CHGNet 0.3.0 (machine-learned potential) run on CaCu5-type LaCo5 (P6/mmm) finished: conventional cell volume = 87.02 Å³, number of formula units Z = 1
EAM (force field) run on Ti₄MoPt intermetallic (No. 123) finished: cell volume V = 101.2 Å³, number of atoms in the cell = 6
DFT-r2SCAN run on NaBa₃O (sodium barium oxide) (No. 194) finished: cell volume V = 418.3 Å³, number of atoms in the cell = 10, volume per atom = 41.83 Å³
DFT-r2SCAN run on LiAg2SbSeS3 (P1) finished: conventional cell volume = 192.6 Å³, number of formula units Z = 1
DFT (LDA) run on AgZn₅ intermetallic (No. 65) finished: cell volume (12 atoms) = 160.6 Å³, volume per atom = 13.39 Å³
rigid-ion Morse (force field) run on zinc metagermanate (No. 15) finished: unit cell volume = 532.5 Å³, number of atoms in the cell = 40, volume per atom = 13.31 Å³
MACE-MPA-0 (machine-learned potential) run on D022 titanium trialuminide (No. 139) finished: unit cell volume (Z = 2) = 124.6 Å³, volume per atom = 15.57 Å³
DFT-r2SCAN run on Zn₂SiS₄ (No. 121) finished: unit cell volume (14 atoms) = 289.5 Å³, volume per atom = 20.68 Å³